Computed values

AlB2-type HfB2 (P6/mmm) | PBEsol | volume of the conventional unit cell (3 atoms): 29.19 Å³
manganese hafnium molybdenum nitride (Mn₂Hf₃MoN₃) (No. 129) | r²SCAN | volume of the conventional unit cell: 228.8 Å³ | number of atoms in the cell: 18
tantalum zirconium nitride (TaZr₂N₃) (No. 139) | PBEsol | volume of the conventional unit cell: 135.9 Å³ | number of atoms in the cell: 12
thallium strontium iodide (TlSrI₃) (No. 161) | HSEsol | volume of the conventional unit cell (hexagonal axes): 1385 Å³ | number of atoms in the cell: 30
mercury scandium oxide (HgSc₂O₄) (No. 12) | r²SCAN | volume of the conventional unit cell (Z = 2): 198.7 Å³
tungsten molybdenum sulfide (WMoS₄) (No. 187) | GFN1-xTB (tight binding) (remark: doubtful: it relaxed to a cell whose proportions differ from the given one's by over 8%) | volume of the conventional unit cell: 103.8 Å³ | number of formula units Z: 1 | volume per atom: 17.30 Å³
scandium copper silicide (ScCu₂Si₂) (No. 139) | LDA | volume of the conventional unit cell: 138.3 Å³ | number of formula units Z: 2 | volume per atom: 13.83 Å³
tantalum niobium carbide (TaNbC₂) (No. 123) | PET-MAD-S 1.6 (machine-learned potential) | volume of the conventional unit cell: 44.82 Å³ | number of formula units Z: 1 | volume per atom: 11.20 Å³
AlAs₂Ga₃Sb₂ (No. 25) | r²SCAN | volume of the conventional unit cell: 206.5 Å³ | number of formula units Z: 1
copper aluminum selenide (CuAlSe₂) (No. 166) | PBEsol | volume of the conventional unit cell (hexagonal axes, 12 atoms): 260.4 Å³
HfGe (Fm-3m) | LDA | volume of the conventional unit cell (8 atoms): 151.0 Å³
Y3PS2 (Immm) | MS1 | volume of the conventional unit cell: 262.3 Å³ | number of atoms in the cell: 12
C₂Mo₄PZn (No. 187) | HSE06 | volume of the conventional unit cell (Z = 1): 102.3 Å³
cadmium zirconium sulfide (CdZr₃S) (No. 63) | PBEsol | volume of the conventional unit cell (20 atoms): 406.2 Å³ | volume per atom: 20.31 Å³
intermetallic WPd₂Cu (No. 69) | r²SCAN | volume of the conventional unit cell: 225.9 Å³ | number of formula units Z: 4
Ge₄Si₃Sn (No. 6) | GFN1-xTB (tight binding) | volume of the conventional unit cell: 193.2 Å³ | number of formula units Z: 1
beta-CoO₄S | PBE+U | volume of the conventional unit cell: 283.4 Å³ | number of atoms in the cell: 24 | volume per atom: 11.81 Å³
intermetallic Ag₂PdCd (No. 123) | SevenNet-l3i5 (machine-learned potential) | volume of the conventional unit cell (Z = 1): 71.21 Å³
Ti2InN (P-3m1) | r²SCAN | volume of the conventional unit cell (Z = 2): 117.4 Å³
Al₄As₆BGa (No. 156) | HSE06 | volume of the conventional unit cell (12 atoms): 256.1 Å³ | volume per atom: 21.34 Å³
lutetium hafnium germanide (LuHfGe₄) (No. 6) | optB88-vdW | volume of the conventional unit cell (6 atoms): 117.6 Å³
Cs2Na2HgAs2 (R-3m) | HSE06 | volume of the conventional unit cell (hexagonal axes, 21 atoms): 819.5 Å³
AsCd₂Sb₃Sn₂ (No. 5) | B3LYP+SOC | volume of the conventional unit cell: 560.2 Å³ | number of formula units Z: 2
BaIrO₄PtS₂ (No. 5) | r²SCAN | volume of the conventional unit cell: 319.8 Å³ | number of atoms in the cell: 18 | volume per atom: 17.77 Å³
Hf2C (Fd-3m) | PBEsol | volume of the conventional unit cell: 770.9 Å³ | number of formula units Z: 16 | volume per atom: 16.06 Å³
intermetallic MnPt₅ (No. 12) | r²SCAN | volume of the conventional unit cell: 181.6 Å³ | number of formula units Z: 2
O₅SSr₂ (No. 12) | MACE-MPA-0 (machine-learned potential) | volume of the conventional unit cell: 517.3 Å³ | number of formula units Z: 4
BIn₃N₂P₂ (No. 156) | TM | volume of the conventional unit cell: 134.8 Å³ | number of atoms in the cell: 8
strontium oxide (SrO₂) (No. 139) | PBEsol | volume of the conventional unit cell (6 atoms): 81.68 Å³ | volume per atom: 13.61 Å³
cobalt titanium silicide (Co₆TiSi₄) (No. 187) | PBEsol | volume of the conventional unit cell (11 atoms): 124.7 Å³ | volume per atom: 11.34 Å³
hafnium zinc silicide (Hf₂Zn₃Si) (No. 69) | HISS | volume of the conventional unit cell (Z = 8): 777.9 Å³
Bi4Nb10WTcO36 (P-1) | r²SCAN | volume of the conventional unit cell: 667.7 Å³ | number of formula units Z: 1